{"formula": "CsCdAuS2", "sg": "Cmme", "case": "(111) surface, ending in half a plane of Au over Cs", "xc": "r²SCAN+rVV10", "outward displacement of the outermost Au atoms relative to the slab centre [Å]": -1.27}
{"formula": "Mg2(BO3)F(2 1 0) slab", "sg": "Pnma", "case": "O2F-terminated, with O beneath", "xc": "r2SCAN", "outward displacement of the outermost O atoms relative to the slab centre [Å]": -0.07, "outward displacement of the outermost F atoms relative to the slab centre [Å]": 0.01}
{"formula": "ZnTi3N2(10-10) slab", "sg": "P6_3/mmc", "case": "terminated by 0.5 Zn (out of ZnTi), with Ti (out of TiN), N (out of TiN), Zn0.5Ti (out of ZnTi) and TiN beneath", "xc": "r2SCAN", "outward displacement of the outermost Zn atoms relative to the slab centre [Å]": -1.22}
{"formula": "In2SnBi2", "sg": "C2/m", "case": "(010) surface, ending in In2SnBi2 over In2SnBi2", "xc": "r²SCAN+rVV10", "outward displacement of the outermost Sn atoms relative to the slab centre [Å]": -0.20, "outward displacement of the outermost Bi atoms relative to the slab centre [Å]": -0.17, "outward displacement of the outermost In atoms relative to the slab centre [Å]": -0.06}
{"formula": "Rb2Ga2O(BO3)2(0 1 0) slab", "sg": "P2_1/c", "case": "O-terminated, with 2 O beneath", "xc": "r2SCAN", "outward displacement of the outermost O atoms relative to the slab centre [Å]": -0.19}
{"formula": "CsSbS2(1 0 0) slab", "sg": "P2_1/c", "case": "Sb-terminated, with S beneath", "xc": "r²SCAN+rVV10", "outward displacement of the outermost Sb atoms relative to the slab centre [Å]": 0.00}
{"formula": "B3 AlAs(1 1 0) slab", "case": "AlAs-terminated, with AlAs beneath", "xc": "r2SCAN", "outward displacement of the outermost Al atoms relative to the slab centre [Å]": -0.47, "outward displacement of the outermost As atoms relative to the slab centre [Å]": 0.20}
{"formula": "Sb2SeS2(1 0 0) slab", "sg": "Pnma", "case": "S-terminated, with SbS beneath", "xc": "r²SCAN+rVV10", "outward displacement of the outermost S atoms relative to the slab centre [Å]": -0.11}
{"formula": "alpha-Ca(BH4)2(0 1 1) slab", "sg": "Fddd", "case": "B-terminated, with 3 H beneath", "xc": "r2SCAN", "outward displacement of the outermost B atoms relative to the slab centre [Å]": -0.15}
{"formula": "ordered Ba0.5Sr0.5AgP(10-11) slab", "sg": "P-3m1", "case": "terminated by a half-occupied layer of Sr, with Ag beneath", "xc": "r²SCAN+rVV10", "outward displacement of the outermost Sr atoms relative to the slab centre [Å]": -0.42}
{"formula": "RbFeP2O7(1 1 0) slab", "sg": "P2_1/c", "case": "O-terminated, with a half-occupied layer of Rb2O2 and Rb beneath", "xc": "r²SCAN+U", "outward displacement of the outermost O atoms relative to the slab centre [Å]": 0.02}
{"formula": "α-CsCl(3 2 1) slab", "sg": "Pm-3m", "case": "CsCl-terminated, with CsCl beneath", "xc": "r²SCAN+rVV10", "outward displacement of the outermost Cs atoms relative to the slab centre [Å]": -0.01, "outward displacement of the outermost Cl atoms relative to the slab centre [Å]": -0.01}
{"formula": "CaLaSb4(1 1 0) slab", "sg": "Cmmm", "case": "terminated by a half-occupied layer of LaSb2, with CaSb2 beneath", "xc": "r²SCAN+rVV10", "outward displacement of the outermost La atoms relative to the slab centre [Å]": -0.25, "outward displacement of the outermost Sb atoms relative to the slab centre [Å]": -0.04}
{"formula": "orthorhombic SiSe2", "sg": "Ibam", "case": "(100) surface, ending in Se over Si", "xc": "r²SCAN+rVV10", "outward displacement of the outermost Se atoms relative to the slab centre [Å]": 0.05}
{"formula": "chalcopyrite CuGaS2(1 1 0) slab", "sg": "I-42d", "case": "CuGaS2-terminated, with CuGaS2 beneath", "xc": "r2SCAN", "outward displacement of the outermost Ga atoms relative to the slab centre [Å]": -0.51, "outward displacement of the outermost Cu atoms relative to the slab centre [Å]": -0.49}
{"formula": "Al2TeO6", "sg": "P42/mnm", "case": "(110) surface, ending in 3 O over Al4Te2O6", "xc": "r2SCAN", "outward displacement of the outermost O atoms relative to the slab centre [Å]": 0.05}